Computed values

DFT-r2SCAN run on AgAl [C2/m, #12], neutral Al vacancy (next to 4 Ag and 8 Al), 24-atom supercell finished: average DOS within approximately ±0.4 eV of the Fermi level = 0.288 states/eV per atom
DFT-r2SCAN run on Ga11Se16 [P-4m2, #115] finished: volume = 22.7 Å^3/atom
DFT-r2SCAN run on LaPdPb [P-62m, #189] finished: phonon cutoff energy = 19 meV
PET-OMat-S (machine-learned potential) run on HfCoSi [Pnma], +1.2% biaxial strain in the (001) plane finished: E_strain = 3.499 meV atom⁻¹, mean biaxial stress (tension positive) = 3.192 GPa
OFR2 run on Cu3Ni3Sn2 [Fmmm, #69], biaxially strained by -1.5% in the (100) plane finished: average DOS within approximately ±0.2 eV of the Fermi level = 0.542 states/eV per atom
r2SCAN+rVV10 with HSE06 band edges run on tungstenite (tungsten disulfide) [P63/mmc, #194], B dopant on a S site finished: acceptor level (0/-) above E_v = 0.09 eV, acceptor level (0/-) below E_c = 1.48 eV
DFT-r2SCAN run on CaMgPtGa [Cmc21, #36] finished: Ca-3d N(E_F) per eV per Ca atom = 0.32, Pt-5d N(E_F) per eV per Pt atom = 0.18, Ga-4s N(E_F) per eV per Ga atom = 0.040, Ga-4p N(E_F) per eV per Ga atom = 0.65
HSE06 + spin-orbit coupling run on NaNbO2F2 [P21/c, #14], conduction electrons finished: peak τ-scaled power factor σS²/τ at 300 K = 21 ×10¹⁰ W/(m K² s), peak τ-scaled power factor σS²/τ at 600 K = 33 ×10¹⁰ W/(m K² s), peak τ-scaled power factor σS²/τ at 900 K = 41 ×10¹⁰ W/(m K² s)